DFT results

CaP2O6 (calcium metaphosphate) (Cc, monoclinic), native Ca interstitial (Ca(i)), at the chemical potential limit most favorable to the defect / r2SCAN with HSE06 band edges (remark: further charges may be stable) / formation energy with Fermi level at valence band top (charge +2) -3.87 eV / formation energy with Fermi level at valence band top (charge +1) 1.51 eV / formation energy with Fermi level at valence band top (charge 0) 5.19 eV
Fr2TlCrF6 (Fm-3m, cubic) / r2SCAN + SOC / orbital moments (spins along a, Cr) -0.028 μB
SrZn2Ge2 (P4/nmm) / r2SCAN meta-GGA / states at the Fermi level per eV per atom of its element (Sr 4d) 0.16 / states at the Fermi level per eV per atom of its element (Zn 3d) 0.012 / states at the Fermi level per eV per atom of its element (Ge 4s) 0.036 / states at the Fermi level per eV per atom of its element (Ge 4p) 0.35
NiPd2In3 (P-3m1, trigonal), same cell size and shape as Pd2PtIn3 / r2SCAN meta-GGA (remark: without LO-TO splitting) / top optical phonon 143 cm-1
Zr2BS (P63/mmc) / r2SCAN meta-GGA / shear modulus 108 GPa / Young's modulus 260 GPa
Mg2InGa (Fm-3m, cubic) / r2SCAN meta-GGA / plasma frequency 7.93 eV / rms Fermi velocity 12.3 ×10⁵ m/s / resistivity times mean free path 10.3 ×10⁻¹⁶ Ω m²
Ta2VRh (Ama2) / r2SCAN meta-GGA / field gradient Vzz (V) -1.05 ×10²¹ V/m² / field gradient's asymmetry (V) 0.86 / quadrupole coupling size (V) 1.32 MHz / highest NQR line (V) 0.260 MHz / field gradient Vzz (Rh) -1.81 ×10²¹ V/m² / field gradient's asymmetry (Rh) 0.14
PdPt2Ga6 (P-3m1, trigonal) / r2SCAN meta-GGA / volume 17.4 Å³/atom
BaLaGa (P4/nmm, tetragonal) / r2SCAN meta-GGA / quadrupole coupling size (La) 20.4 MHz / highest NQR line (La) 4.36 MHz / field gradient Vzz (Ga) 3.31 ×10²¹ V/m² / field gradient's asymmetry (Ga) 0.00 / quadrupole coupling size (Ga) 13.7 MHz / highest NQR line (Ga) 6.84 MHz
VTeO4F (P21, monoclinic) / r2SCAN+rVV10 / energy of formation -2.00 eV/atom
Cr7Si (Pm-3) / DFT (PBEsol) / energy of formation -0.13 eV/atom
KYS2 (R-3m, rhombohedral) / r2SCAN+rVV10 / bulk over shear modulus 1.53 / longitudinal sound speed 5.43 km/s / transverse sound speed 3.21 km/s / mean sound speed 3.55 km/s / Debye temperature 360 K / minimum lattice thermal conductivity 0.76 W/(m K)